DFT results

DFT (r2SCAN) gives VFe4Pt5 in P4/mmm a nearest neighbours (Fe–Pt) of 2.68 Å and a nearest neighbours (V–Pt) of 2.68 Å.

DFT (r2SCAN) predicts that Ca3Pd8In in R3m has a nearest neighbours (Pd–Pd) of 2.68 Å, a nearest neighbours (Ca–Pd) of 3.07 Å and a nearest neighbours (Pd–In) of 3.11 Å.

r2SCAN+rVV10 predicts that C10H10Cl5FeN2 in Ama2 has a nearest neighbours (N–H) of 1.03 Å, a nearest neighbours (H–C) of 1.08 Å, a nearest neighbours (C–C) of 1.38 Å, a nearest neighbours (Fe–Cl) of 2.24 Å and a nearest neighbours (H–Cl) of 2.39 Å.

DFT (r2SCAN) gives Tb3CuAl3Ge2 in P-62m a nearest neighbours (Cu–Al) of 2.64 Å, a nearest neighbours (Al–Ge) of 2.76 Å and a nearest neighbours (Tb–Cu) of 2.81 Å.

DFT (r2SCAN) gives CuCrTeO6 in P42nm a nearest neighbours (Te–O) of 1.93 Å, a nearest neighbours (Cr–O) of 1.94 Å and a nearest neighbours (Cu–O) of 1.98 Å.

r2SCAN+rVV10 gives Ba3CaU2S9 in P-3m1 a nearest neighbours (U–S) of 2.52 Å, a nearest neighbours (Ca–S) of 2.66 Å and a nearest neighbours (Ba–S) of 3.56 Å.

r2SCAN+rVV10 gives FrCl in Fm-3m a nearest neighbours (Fr–Cl) of 3.53 Å.

DFT (r2SCAN) gives InAl2F9 in P321 a nearest neighbours (Al–F) of 1.80 Å and a nearest neighbours (In–F) of 2.07 Å.

DFT (r2SCAN) predicts that LaSc2Au4Zn in R-3m has a nearest neighbours (Au–Zn) of 2.66 Å, a nearest neighbours (Sc–Au) of 2.76 Å and a nearest neighbours (La–Au) of 3.24 Å.

r2SCAN+rVV10 gives Ca2ScHfBi4 in P2/m a nearest neighbours (Hf–Bi) of 2.98 Å, a nearest neighbours (Sc–Bi) of 3.00 Å and a nearest neighbours (Ca–Bi) of 3.19 Å.

r2SCAN+U gives Co3TeO8 in P1 a nearest neighbours (Co–O) of 1.83 Å and a nearest neighbours (Te–O) of 1.91 Å.

r2SCAN+rVV10 predicts that Tl3CrSb3S8 in R-3m has a nearest neighbours (Cr–S) of 2.46 Å, a nearest neighbours (Sb–S) of 2.71 Å and a nearest neighbours (Tl–S) of 3.09 Å.

DFT (r2SCAN) gives PdSe in P63/mmc a nearest neighbours (Pd–Se) of 2.64 Å.

DFT (r2SCAN) gives Sr3Ag3Au2 in Cmcm a nearest neighbours (Ag–Au) of 2.78 Å and a nearest neighbours (Sr–Ag) of 3.25 Å.

DFT (r2SCAN) gives Mg2ZrZn in P4mm a nearest neighbours (Mg–Zn) of 2.82 Å, a nearest neighbours (Zr–Zn) of 2.87 Å and a nearest neighbours (Mg–Mg) of 3.13 Å.

r2SCAN+rVV10 gives ScHf2Te4 in C2/m a nearest neighbours (Hf–Te) of 2.85 Å and a nearest neighbours (Sc–Te) of 2.86 Å.

DFT (r2SCAN) predicts that Rb3AgPb2F9 in P-3m1 has a nearest neighbours (Ag–F) of 2.27 Å, a nearest neighbours (Pb–F) of 2.33 Å and a nearest neighbours (Rb–F) of 3.13 Å.

DFT (r2SCAN) predicts that Ce2O2S in P-3m1 has a nearest neighbours (Ce–O) of 2.39 Å and a nearest neighbours (Ce–S) of 3.01 Å.

r2SCAN+rVV10 predicts that Cu3MnTe4 in P-43m has a nearest neighbours (Cu–Te) of 2.56 Å and a nearest neighbours (Mn–Te) of 2.68 Å.

DFT (r2SCAN) predicts that AuInAs2 in C2/m has a nearest neighbours (As–As) of 2.48 Å, a nearest neighbours (Au–As) of 2.54 Å and a nearest neighbours (Au–In) of 2.87 Å.

r2SCAN+U+rVV10 gives ScVO2Cl2 in Pmm2 a nearest neighbours (V–O) of 2.00 Å, a nearest neighbours (Sc–O) of 2.02 Å, a nearest neighbours (V–Cl) of 2.39 Å and a nearest neighbours (Sc–Cl) of 2.49 Å.

DFT (r2SCAN) gives Ba2PaAmO6 in R-3m a nearest neighbours (Pa–O) of 2.17 Å, a nearest neighbours (Am–O) of 2.30 Å and a nearest neighbours (Ba–O) of 2.94 Å.

r2SCAN+rVV10 gives Sr2IrP in Amm2 a nearest neighbours (Ir–P) of 2.32 Å, a nearest neighbours (Sr–P) of 2.99 Å and a nearest neighbours (Sr–Ir) of 3.00 Å.

DFT (r2SCAN) predicts that Zr3GeN2 in P63/mmc has a nearest neighbours (Zr–N) of 2.28 Å and a nearest neighbours (Zr–Ge) of 2.86 Å.

DFT (r2SCAN) gives V2RhPd2 in I4/mmm a nearest neighbours (V–Rh) of 2.63 Å and a nearest neighbours (V–Pd) of 2.69 Å.

DFT (r2SCAN) gives Hf4Mn3Ni in P2/m a nearest neighbours (Hf–Ni) of 2.72 Å and a nearest neighbours (Hf–Mn) of 2.76 Å.

DFT (r2SCAN) gives CoAsTe in P213 a nearest neighbours (Co–As) of 2.43 Å and a nearest neighbours (Co–Te) of 2.54 Å.

DFT (r2SCAN) predicts that Sr6Pt2Au in P-31m has a nearest neighbours (Sr–Pt) of 3.01 Å and a nearest neighbours (Sr–Au) of 3.17 Å.

DFT (r2SCAN) gives Y4CuSe3 in Cmmm a nearest neighbours (Y–Cu) of 2.80 Å and a nearest neighbours (Y–Se) of 2.88 Å.

r2SCAN+U predicts that Na3ScMo2O6 in C2/m has a nearest neighbours (Sc–O) of 2.13 Å, a nearest neighbours (Mo–O) of 2.16 Å and a nearest neighbours (Na–O) of 2.39 Å.

DFT (r2SCAN) gives IrPtGe2 in Pmn21 a nearest neighbours (Pt–Ge) of 2.46 Å and a nearest neighbours (Ir–Ge) of 2.48 Å.

r2SCAN+rVV10 gives Cs2Li2HfSe4 in C222 a nearest neighbours (Hf–Se) of 2.49 Å, a nearest neighbours (Li–Se) of 2.62 Å and a nearest neighbours (Cs–Se) of 3.73 Å.